Q: What does PET-OMat-S (machine-learned potential) give for ZnRh₅Fe₄ (P4/mmm, No. 123)?
A: The cell volume is 136.1 Å³ and the number of atoms in the cell is 10.